With r2SCAN, we obtain for Cu3 Ni1 S4 (I-42m) an average Bader volume per Cu atom of 12.6 Å^3, an average Bader volume per Ni atom of 11.8 Å^3 and an average Bader volume per S atom of 21.7 Å^3. Calculations on Ga2Te2Se (Cc) with r2SCAN+rVV10 yield an average Bader volume per Ga atom of 17.0 Å^3, an average Bader volume per Te atom of 39.0 Å^3 and an average Bader volume per Se atom of 35.5 Å^3. With r2SCAN+U, we obtain for F4 Mg1 O4 V3 (Pm) an average Bader volume per Mg atom of 4.5 Å^3, an average Bader volume per V atom of 7.8 Å^3, an average Bader volume per O atom of 13.5 Å^3 and an average Bader volume per F atom of 14.4 Å^3. Calculations on Ca1 Pt4 Sn1 (F-43m) with r2SCAN yield an average Bader volume per Ca atom of 12.2 Å^3, an average Bader volume per Pt atom of 19.6 Å^3 and an average Bader volume per Sn atom of 19.8 Å^3. Calculations on ordered FeAs0.5P0.5 (Pmc2_1) with r2SCAN yield an average Bader volume per Fe atom of 10.0 Å^3, an average Bader volume per As atom of 15.5 Å^3 and an average Bader volume per P atom of 15.1 Å^3. Calculations on K2 Pa1 Te3 (C2/m) with r2SCAN+rVV10 yield an average Bader volume per K atom of 22.4 Å^3, an average Bader volume per Pa atom of 23.9 Å^3 and an average Bader volume per Te atom of 52.6 Å^3. Calculations on Ca2 K3 Mo1 O6 (C2/m) with r2SCAN+U yield an average Bader volume per K atom of 17.9 Å^3, an average Bader volume per Ca atom of 11.8 Å^3, an average Bader volume per Mo atom of 9.8 Å^3 and an average Bader volume per O atom of 15.1 Å^3. With r2SCAN, we obtain for C1 Sn1 Zr3 (Cmcm) an average Bader volume per Zr atom of 16.3 Å^3, an average Bader volume per Sn atom of 31.0 Å^3 and an average Bader volume per C atom of 15.3 Å^3. Calculations on O12 Ti1 V7 (P1) with r2SCAN+U yield an average Bader volume per Ti atom of 7.0 Å^3, an average Bader volume per V atom of 8.1 Å^3 and an average Bader volume per O atom of 11.7 Å^3. Calculations on Rh1 Ru5 V2 (I4/mmm) with r2SCAN yield an average Bader volume per V atom of 9.1 Å^3, an average Bader volume per Ru atom of 14.9 Å^3 and an average Bader volume per Rh atom of 15.0 Å^3. Calculations on As1 Co2 Te2 (P6_3/mmc) with r2SCAN+rVV10 yield an average Bader volume per Co atom of 11.3 Å^3, an average Bader volume per As atom of 17.1 Å^3 and an average Bader volume per Te atom of 27.5 Å^3. With r2SCAN, we obtain for Fe6 Ni1 Rh5 (Immm) an average Bader volume per Fe atom of 10.4 Å^3, an average Bader volume per Ni atom of 12.4 Å^3 and an average Bader volume per Rh atom of 16.5 Å^3. Calculations on Cu2 K2 Np1 S4 (C2/m) with r2SCAN yield an average Bader volume per K atom of 21.0 Å^3, an average Bader volume per Cu atom of 13.1 Å^3, an average Bader volume per Np atom of 18.8 Å^3 and an average Bader volume per S atom of 28.4 Å^3. With r2SCAN, we obtain for Al3 B1 Mg1 O9 Si1 (Pnma) an average Bader volume per Mg atom of 5.0 Å^3, an average Bader volume per Al atom of 3.3 Å^3, an average Bader volume per Si atom of 2.8 Å^3, an average Bader volume per B atom of 1.6 Å^3 and an average Bader volume per O atom of 15.3 Å^3. Calculations on Ba2Eu2ZnPtO8 (Pnma) with r2SCAN yield an average Bader volume per Ba atom of 23.0 Å^3, an average Bader volume per Eu atom of 14.6 Å^3, an average Bader volume per Zn atom of 9.5 Å^3, an average Bader volume per Pt atom of 12.1 Å^3 and an average Bader volume per O atom of 13.0 Å^3. Calculations on Pd6 Pt1 W1 (Amm2) with r2SCAN yield an average Bader volume per W atom of 14.0 Å^3, an average Bader volume per Pd atom of 14.7 Å^3 and an average Bader volume per Pt atom of 17.1 Å^3. Calculations on F5 Ge1 Tl1 (C2/c) with r2SCAN yield an average Bader volume per Tl atom of 28.9 Å^3, an average Bader volume per Ge atom of 5.6 Å^3 and an average Bader volume per F atom of 14.8 Å^3. With r2SCAN, we obtain for N1 O1 Se2 Tb3 (C2/m) an average Bader volume per Tb atom of 16.1 Å^3, an average Bader volume per O atom of 14.0 Å^3, an average Bader volume per N atom of 17.9 Å^3 and an average Bader volume per Se atom of 33.3 Å^3. Calculations on Al1 La2 Ru3 (P6_3/mmc) with r2SCAN yield an average Bader volume per La atom of 20.1 Å^3, an average Bader volume per Ru atom of 21.5 Å^3 and an average Bader volume per Al atom of 10.8 Å^3. With r2SCAN+rVV10, we obtain for C24H22I6S6 (P-1) an average Bader volume per C atom of 10.9 Å^3, an average Bader volume per H atom of 7.1 Å^3, an average Bader volume per S atom of 22.8 Å^3 and an average Bader volume per I atom of 47.5 Å^3. Calculations on Fe5 O24 P6 Sb1 (P1) with r2SCAN+U yield an average Bader volume per Fe atom of 8.9 Å^3, an average Bader volume per Sb atom of 8.7 Å^3, an average Bader volume per P atom of 2.8 Å^3 and an average Bader volume per O atom of 15.3 Å^3. With r2SCAN, we obtain for La1 P1 Pt3 (P4mm) an average Bader volume per La atom of 19.1 Å^3, an average Bader volume per Pt atom of 19.8 Å^3 and an average Bader volume per P atom of 13.3 Å^3. With r2SCAN, we obtain for Ba1 Ge2 Mn3 (P6_3/mmc) an average Bader volume per Ba atom of 29.0 Å^3, an average Bader volume per Mn atom of 15.1 Å^3 and an average Bader volume per Ge atom of 27.2 Å^3. With r2SCAN, we obtain for Ag1 Al1 Ca1 Zn1 (F-43m) an average Bader volume per Ca atom of 12.7 Å^3, an average Bader volume per Ag atom of 24.4 Å^3, an average Bader volume per Zn atom of 21.0 Å^3 and an average Bader volume per Al atom of 18.5 Å^3.